Q: What does DFT-HSE06 give for La$_2$MgO$_6$Ti in R$\bar{3}$, No. 148?
A: The conventional cell volume (hexagonal axes, 30 atoms) is 361.6 Å³ and the volume per atom is 12.05 Å³.

Q: What does DFT-PBEsol give for fluorite cadmium fluoride?
A: The conventional cell volume (12 atoms) is 155.4 Å³.

Q: What does DFT-HSE06 give for Ca3Hf3Sb2P4 in P-1?
A: The conventional cell volume (12 atoms) is 278.4 Å³ and the volume per atom is 23.20 Å³.

Task: estimate the DFT-PBEsol result for Al$_3$Co$_3$NbTi in Pmm2, No. 25.
Answer: conventional cell volume 107.4 Å³ and number of atoms in the cell 8

Task: estimate the r2SCAN+rVV10 result for P4S6 in P21/c.
Answer: conventional cell volume (40 atoms) 938.4 Å³

Task: estimate the DFT-r2SCAN result for GaNd$_2$Te in Cmcm, No. 63.
Answer: conventional cell volume (Z = 4) 469.8 Å³ and volume per atom 29.36 Å³

Task: estimate the DFT-PBE result for ZrTaRu2Sb2 in I-42d.
Answer: conventional cell volume (24 atoms) 491.8 Å³

Task: estimate the r2SCAN+rVV10 result for C12H16N2O4Se in C2.
Answer: conventional cell volume (140 atoms) 1333 Å³